1. double perovskite Ba2ScNbO6 (Fm-3m): r2SCAN unit cell volume 559.1 Å³, number of atoms in the cell 40